DFT results

monoclinic CoLu₂O₆Ru (P2₁/m, No. 11) by r2SCAN+U -> cell volume V 223.4 Å³, number of atoms in the cell 20, volume per atom 11.17 Å³
Sr3HfSnO7 (I4mm) by r²SCAN -> cell volume V (24 atoms) 347.0 Å³
hexagonal In₂Ni₃Se (P6̄m2, No. 187) by r2SCAN+rVV10 -> unit cell volume (6 atoms) 97.38 Å³, volume per atom 16.23 Å³
hexagonal IrMn₃ (P6₃/mmc, No. 194) by GGA-PBEsol -> volume of the unit cell 90.75 Å³, number of formula units Z 2, volume per atom 11.34 Å³
trigonal GaGeO₆Sb (P312, No. 149) by HSE -> cell volume 91.80 Å³, number of atoms in the cell 9
Cs2CaSnBr6 (Fm-3m) by r2SCAN+rVV10 -> volume of the unit cell (40 atoms) 1510 Å³
tetragonal Au₂Cr₃O₁₂ (I4₁/a, No. 88) by r2SCAN+U -> unit cell volume 1803 Å³, number of atoms in the cell 68
CoAl2Si2 (C2/m) by MACE-MPA-0 (machine-learned potential) -> unit cell volume (20 atoms) 279.1 Å³, volume per atom 13.96 Å³
Au2Cu (C2/m) by vdW-DF-C09 (remark: doubtful: it relaxed to a cell whose proportions differ from the given one's by over 8%) -> unit cell volume (Z = 2) 91.37 Å³
LaY2Ga (P4/mmm) by r2SCAN+D3(BJ)-ATM -> volume of the conventional unit cell 114.6 Å³, number of atoms in the cell 4
tetragonal O₇Pb₃Zr₂ (I4/mmm, No. 139) by GGA-PBE -> conventional cell volume 371.7 Å³, number of formula units Z 2
trigonal MgTeTi (P3, No. 143) by r2SCAN+rVV10 -> unit-cell volume 1748 Å³, number of atoms in the cell 63, volume per atom 27.74 Å³